DFT results

H in an interstitial position in Mg$_2$(SeO$_3$)F$_2$ in Pnma, orthorhombic was studied in DFT-HSE06, where its transition level above valence band (+1/0) equals 3.24 eV, its transition level below conduction band (+1/0) equals 3.57 eV, its transition level above valence band (0/-1) equals 3.95 eV and its transition level below conduction band (0/-1) equals 2.85 eV.
A Ni-on-vanadium substitution in V$_2$O$_5$ (vanadium oxide) in C2/m, monoclinic was studied in DFT-HSE06 (remark: further charges may be stable), where its transition level above valence band (-1/-2) equals 2.36 eV and its transition level below conduction band (-1/-2) equals 0.78 eV.
A vacancy on the N sublattice in α-SrCN$_2$ (Wyckoff 4c, x = 0.42, y = 0.25, z = 0.32) was studied in DD-RSH-CAM, where its transition level above valence band (+1/0) equals 4.92 eV, its transition level below conduction band (+1/0) equals 1.48 eV, its transition level above valence band (0/-1) equals 5.77 eV and its transition level below conduction band (0/-1) equals 0.63 eV.
Within r2SCAN with HSE06 band edges, a Na interstitial in Na$_2$PdO$_2$ (sodium palladium oxide) in Immm, orthorhombic (remark: further charges may be stable) is found to have a transition level above valence band (+1/0) of 2.14 eV and a transition level below conduction band (+1/0) of 0.97 eV.
A Ho-on-Ba substitution in BaTi$_2$F$_{10}$ (barium titanium fluoride) in C2/c, monoclinic was studied in r2SCAN with HSE06 band edges (remark: further charges may be stable; 4f levels left out), where its transition level above valence band (+1/0) equals 4.47 eV and its transition level below conduction band (+1/0) equals 1.73 eV.
H in an interstitial position in Ba$_2$Si (barium silicide) in Pnma, orthorhombic was studied in r2SCAN with HSE06 band edges, where its transition level above valence band (+1/0) equals 0.30 eV and its transition level below conduction band (+1/0) equals 0.00 eV.
C on O's site in Al2O3 in Pbcn (site 8d at 0.15 0.39 0.4) was studied in DD-RSH-CAM, where its transition level above valence band (-1/-2) equals 6.40 eV and its transition level below conduction band (-1/-2) equals 2.93 eV.
A Te-on-Cd antisite in ordered Hg$_{0.125}$Cd$_{0.875}$Te in F-43m, cubic (24g site at (0.0, 0.25, 0.25)) was studied in DFT-HSE06 (remark: further charges may be stable), where its transition level above valence band (+2/+1) equals 0.29 eV, its transition level below conduction band (+2/+1) equals 0.99 eV, its transition level above valence band (+1/0) equals 0.41 eV and its transition level below conduction band (+1/0) equals 0.87 eV.
N on O's site in Au2(SeO3)2(SeO4) in Cmc21 (site 8b at 0.17 0.28 0.54) was studied in DFT-HSE06 (remark: further charges may be stable), where its transition level above valence band (+1/0) equals 1.72 eV and its transition level below conduction band (+1/0) equals 0.95 eV.
Within DFT-HSE06, a Ca interstitial in CaIn$_2$O$_4$ (calcium indium oxide) in Fd-3m, cubic (remark: further charges may be stable) is found to have a transition level above valence band (+2/+1) of 3.36 eV, a transition level below conduction band (+2/+1) of 0.20 eV, a transition level above valence band (+1/0) of 3.51 eV and a transition level below conduction band (+1/0) of 0.05 eV.
Within r2SCAN with HSE06 band edges, Li in an interstitial position in rutile GeO$_2$ is found to have a transition level above valence band (+1/0) of 3.71 eV and a transition level below conduction band (+1/0) of 0.02 eV.
An Al-on-Si substitution adjacent to an O-on-N substitution in β-Si$_3$N$_4$ in P6$_3$/m, hexagonal was studied in DFT-HSE06 (remark: the host may rearrange around Al_Si–O_N(-2)), where its transition level above valence band (0/-2) equals 4.74 eV and its transition level below conduction band (0/-2) equals 1.04 eV.